A (0001)-oriented surface of Zn2Ni(BF4)2F6 [#147] was studied in HSE06, as a correction to r2SCAN+rVV10, where its E_vac − E_VBM (HSE06) equals 12.45 eV and its surface HSE06 electron affinity equals 9.01 eV.

A (0001)-oriented surface of ZnMnTeO6 [#149] was studied in HSE06, as a correction to r2SCAN+U+rVV10, where its E_vac − E_VBM (HSE06) equals 8.76 eV and its E_vac − E_CBM (HSE06, most stable face) equals 4.92 eV.

Within HSE06, as a correction to r2SCAN+rVV10, a (102)-oriented surface of Ag2ZnSiTe4 [#121] (remark: about 0.6 eV less on a face of like energy) is found to have an E_vac − E_VBM (HSE06) of 5.22 eV and an E_vac − E_CBM (HSE06, most stable face) of 4.12 eV.

Within HSE06, with the vacuum from r2SCAN, the (010) surface of GaAlAs2O8 [P-1] is found to have an E_vac − E_VBM (HSE06) of 10.10 eV and a surface HSE06 electron affinity of 5.95 eV.

Within HSE06, as a correction to r2SCAN+rVV10, a (110)-oriented surface of AgCd2InS4 [#31] is found to have an E_vac − E_VBM (HSE06) of 6.44 eV and an E_vac − E_CBM (HSE06, most stable face) of 4.49 eV.

A (001)-oriented surface of Li2TiSiO5 [#129] was studied in HSE06, as a correction to r2SCAN+rVV10, where its E_vac − E_VBM (HSE06) equals 6.33 eV and its surface HSE06 electron affinity equals 1.06 eV.

A (010)-oriented surface of hübnerite (MnWO4) was studied in HSE06, as a correction to r2SCAN+U+rVV10, where its E_vac − E_VBM (HSE06) equals 6.47 eV and its E_vac − E_CBM (HSE06, most stable face) equals 3.19 eV.

Within HSE06, as a correction to r2SCAN+rVV10, the (010) surface of Zn3WN4 [Pmn21] (atoms: as cut) is found to have an E_vac − E_VBM (HSE06) of 5.47 eV and a surface HSE06 electron affinity of 1.60 eV.

Within HSE06, as a correction to r2SCAN+rVV10, the (100) surface of Mg2HgTe3 [Cmc21] is found to have an E_vac − E_VBM (HSE06) of 6.01 eV and an E_vac − E_CBM (HSE06, most stable face) of 3.82 eV.

A (110)-oriented surface of monoclinic HfMo2O8 [#15] was studied in HSE06, as a correction to r2SCAN+rVV10, where its E_vac − E_VBM (HSE06) equals 10.71 eV and its surface HSE06 electron affinity equals 6.34 eV.